First-principles data

| formula | symmetry | theory | orbital moments (spins along a, Ni) [μB] |
|---|---|---|---|
| Ni2Rh5Pt | I4/mmm | r2SCAN+SOC | 0.046 |